Calculated properties

Calculations on Cd$_2$Mg$_3$ZnTe$_6$ (P1, triclinic) with DFT (r2SCAN) yield a volume of the unit cell (12 atoms) of 400.0 Å³ and a volume per atom of 33.33 Å³.

Calculations on AuCu$_2$GaS$_4$ (C2, monoclinic) with DFT (PBEsol) yield a volume of the conventional unit cell of 298.8 Å³ and a number of formula units Z of 2.

With DFT (r2SCAN), we obtain for Ca2Ir2O7 (Fd-3m) a conventional cell volume (Z = 8) of 1058 Å³.

Calculations on Gd$_2$NiAl$_4$Si$_2$ (I4/mmm, tetragonal) with MACE-MPA-0 (machine-learned potential) yield a volume of the conventional unit cell of 330.6 Å³ and a number of atoms in the cell of 18.

Calculations on K4BeAs2 (R-3m) with r²SCAN+rVV10 yield a unit cell volume (hexagonal axes, Z = 3) of 706.9 Å³ and a volume per atom of 33.66 Å³.

Calculations on UIrGa$_5$ (P4/mmm, tetragonal) with SevenNet-l3i5 (machine-learned potential) yield a volume of the unit cell of 127.7 Å³ and a number of formula units Z of 1.

Calculations on SrFe$_2$SiO$_5$ (P$\bar{1}$, triclinic) with r²SCAN+U yield a volume of the conventional unit cell of 901.4 Å³ and a number of atoms in the cell of 72.

Calculations on Sn$_3$SiO$_8$ (C2/m, monoclinic) with PET-OMat-S (machine-learned potential) yield a conventional cell volume of 272.2 Å³ and a number of formula units Z of 2.